## Ba3AlO5 (I4/mcm, No. 140)
r2SCAN meta-GGA results
remark: has imaginary modes; may be too low, without LO-TO splitting
high-frequency edge of the phonon DOS: 740 1/cm

## Nb (Im-3m)
r2SCAN meta-GGA results
high-frequency edge of the phonon DOS: 218 1/cm
mean vibrational frequency: 141 1/cm
Debye temperature from the mean phonon frequency: 270 K
widest phononic band gap: 0 1/cm
phonon zero-point energy E_ZP: 26.2 meV/atom
specific heat at constant volume at 298 K: 0.258 J/(g K)
experiment: Debye temperature = 277 K (calorimetric, low-temperature specific heat)

## La3CuSiSe7 (P63, No. 173)
r²SCAN+rVV10 results
high-frequency edge of the phonon DOS: 452 1/cm
frequency of the highest longitudinal optical (LO) mode at the Γ point: 449 1/cm
mean vibrational frequency: 152 1/cm
Debye temperature from the mean phonon frequency: 292 K
widest phononic band gap: 168 1/cm
phonon zero-point energy E_ZP: 28.3 meV/atom

## fergusonite LuNbO4 (C2/c)
r2SCAN meta-GGA results
high-frequency edge of the phonon DOS: 844 1/cm
frequency of the highest longitudinal optical (LO) mode at the Γ point: 842 1/cm
mean vibrational frequency: 364 1/cm
Debye temperature from the mean phonon frequency: 698 K
widest phononic band gap: 29 1/cm
phonon zero-point energy E_ZP: 67.7 meV/atom

## Mg2CoCr3S8 (R-3m, No. 166)
r2SCAN meta-GGA results
high-frequency edge of the phonon DOS: 423 1/cm
frequency of the highest longitudinal optical (LO) mode at the Γ point: 414 1/cm
mean vibrational frequency: 261 1/cm
Debye temperature from the mean phonon frequency: 500 K
widest phononic band gap: 0 1/cm
phonon zero-point energy E_ZP: 48.5 meV/atom

## ErAsTe (Pnma, No. 62)
r2SCAN meta-GGA results
high-frequency edge of the phonon DOS: 228 1/cm
mean vibrational frequency: 122 1/cm
Debye temperature from the mean phonon frequency: 234 K
widest phononic band gap: 9 1/cm
phonon zero-point energy E_ZP: 22.7 meV/atom
specific heat at constant volume at 298 K: 0.196 J/(g K)

## SrRh2(P2O7)2 (P-1, No. 2)
r2SCAN meta-GGA results
high-frequency edge of the phonon DOS: 1240 1/cm
frequency of the highest longitudinal optical (LO) mode at the Γ point: 1230 1/cm
mean vibrational frequency: 508 1/cm
Debye temperature from the mean phonon frequency: 974 K
widest phononic band gap: 158 1/cm
phonon zero-point energy E_ZP: 94.4 meV/atom

## BaNb8O14 (Pbam)
r2SCAN meta-GGA results
high-frequency edge of the phonon DOS: 745 1/cm
frequency of the highest longitudinal optical (LO) mode at the Γ point: 745 1/cm
mean vibrational frequency: 350 1/cm
Debye temperature from the mean phonon frequency: 671 K
widest phononic band gap: 26 1/cm
phonon zero-point energy E_ZP: 65.0 meV/atom

## CaAgO2 (Cmmm)
r2SCAN meta-GGA results
remark: has imaginary modes; may be too low, without LO-TO splitting
high-frequency edge of the phonon DOS: 470 1/cm

## Sr3AlP3 (Cmce)
r²SCAN+rVV10 results
high-frequency edge of the phonon DOS: 425 1/cm
frequency of the highest longitudinal optical (LO) mode at the Γ point: 425 1/cm
mean vibrational frequency: 188 1/cm
Debye temperature from the mean phonon frequency: 361 K
widest phononic band gap: 53 1/cm
phonon zero-point energy E_ZP: 35.0 meV/atom

## B2 LaMg (Pm-3m, No. 221)
r2SCAN meta-GGA results
high-frequency edge of the phonon DOS: 203 1/cm
mean vibrational frequency: 125 1/cm
Debye temperature from the mean phonon frequency: 240 K
widest phononic band gap: 48 1/cm
phonon zero-point energy E_ZP: 23.3 meV/atom
specific heat at constant volume at 298 K: 0.295 J/(g K)

## CuMgZn2Se4 (I-42m, No. 121)
r2SCAN meta-GGA results
high-frequency edge of the phonon DOS: 284 1/cm
mean vibrational frequency: 156 1/cm
Debye temperature from the mean phonon frequency: 300 K
widest phononic band gap: 55 1/cm
phonon zero-point energy E_ZP: 29.1 meV/atom
specific heat at constant volume at 298 K: 0.353 J/(g K)

## infinite-layer CaCuO2
r2SCAN meta-GGA results
remark: may be too low, without LO-TO splitting
high-frequency edge of the phonon DOS: 632 1/cm

## DyCo2B2 (I4/mmm, No. 139)
r2SCAN meta-GGA results
high-frequency edge of the phonon DOS: 639 1/cm
mean vibrational frequency: 343 1/cm
Debye temperature from the mean phonon frequency: 659 K
widest phononic band gap: 87 1/cm
phonon zero-point energy E_ZP: 63.9 meV/atom
specific heat at constant volume at 298 K: 0.320 J/(g K)

## ZrW2O8 (C2/m)
r²SCAN+rVV10 results
high-frequency edge of the phonon DOS: 1019 1/cm
mean vibrational frequency: 388 1/cm
Debye temperature from the mean phonon frequency: 745 K
widest phononic band gap: 269 1/cm
phonon zero-point energy E_ZP: 72.2 meV/atom
specific heat at constant volume at 298 K: 0.344 J/(g K)
experiment: ZrW2O8 (phase not stated): Debye temperature = 311 K (calorimetric, from Debye T^3 law, 1.8-2.6 K, low-temperature heat capacity)

## BaSrSn (Pnma, No. 62)
r2SCAN meta-GGA results
high-frequency edge of the phonon DOS: 130 1/cm
frequency of the highest longitudinal optical (LO) mode at the Γ point: 130 1/cm
mean vibrational frequency: 80 1/cm
Debye temperature from the mean phonon frequency: 153 K
widest phononic band gap: 0 1/cm
phonon zero-point energy E_ZP: 14.8 meV/atom